Compound; Symmetry; Method; Result
Ti-Rh-Cu compound Ti3Rh4Cu; R-3m; r²SCAN; "energy above hull 0.0 meV/atom; cohesive energy 5.72 eV/atom; states at Fermi level 0.64 per eV per atom; unenhanced Sommerfeld coefficient 12.08 mJ/(mol K²); density 9.08 g/cm³"
Ca-Cu-In compound CaCuIn3; Pnma; r²SCAN; "energy above hull 43 meV/atom; cohesive energy 2.97 eV/atom; states at Fermi level 0.31 per eV per atom; unenhanced Sommerfeld coefficient 3.60 mJ/(mol K²); density 6.47 g/cm³"
copper mercury oxide (Cu2HgO3); Pmmn; r²SCAN; "energy above hull 84 meV/atom; cohesive energy 3.36 eV/atom; states at Fermi level 0.013 per eV per atom; unenhanced Sommerfeld coefficient 0.18 mJ/(mol K²); density 8.32 g/cm³; formation energy with spin-orbit coupling -0.562 eV/atom"
zirconium aluminum germanide (Zr4Al11Ge); Pmmm; r²SCAN; "energy above hull 22 meV/atom; cohesive energy 4.63 eV/atom; states at Fermi level 0.29 per eV per atom; unenhanced Sommerfeld coefficient 11.0 mJ/(mol K²); density 4.44 g/cm³"